tetragonal HfO$_{10}$V$_2$W in #75 by r²SCAN+rVV10 => unit cell volume 180.4 Å³, number of atoms in the cell 14
monoclinic K$_2$O$_8$PtTiY$_2$ in #4 by DFT-PBEsol => conventional cell volume 379.4 Å³, number of atoms in the cell 28
orthorhombic InLiS$_2$ in #33 by DFT (r2SCAN) => unit-cell volume 366.9 Å³, number of atoms in the cell 16
Ti2Nb2As3 in I213 by DFT-PBEsol => conventional cell volume (28 atoms) 454.2 Å³
monoclinic Cs$_4$FeMo$_3$O$_{12}$ in #9 by r²SCAN+U => unit-cell volume 1671 Å³, number of atoms in the cell 80
zinc-blende ZnSe in F-43m by r²SCAN+rVV10 => unit cell volume (8 atoms) 180.0 Å³
trigonal C$_4$Si$_3$Ti in #156 by PET-MAD-S 1.6 (machine-learned potential) => unit cell volume (8 atoms) 88.03 Å³
orthorhombic CaF$_6$GeSn in #31 by DFT-PBE => cell volume (Z = 2) 389.5 Å³
orthorhombic S$_2$Sc$_2$Te in #71 by PET-OMat-S (machine-learned potential) => unit-cell volume (Z = 2) 252.8 Å³, volume per atom 25.28 Å³
double perovskite Ba$_2$NiO$_6$W by MACE-MPA-0 (machine-learned potential) => cell volume 552.2 Å³, number of atoms in the cell 40, volume per atom 13.81 Å³
cubic HfMo$_2$Zr in #225 by DFT (LDA) => cell volume 278.2 Å³, number of formula units Z 4
tetragonal O$_4$PtZr in #109 by MS-B86bl => unit cell volume 291.2 Å³, number of atoms in the cell 24
AlSc2N3 in P-3m1 by DFT-PBE => unit cell volume (6 atoms) 62.91 Å³, volume per atom 10.49 Å³
CeCoAl in Cmcm by DFT-PBE => volume of the unit cell (Z = 4) 248.5 Å³
cubic Li$_3$NaS$_4$Ti in #215 by LAK => conventional cell volume (Z = 1) 207.5 Å³
rock-salt VN in Fm-3m by HSEsol => unit cell volume (Z = 4) 71.20 Å³, volume per atom 8.900 Å³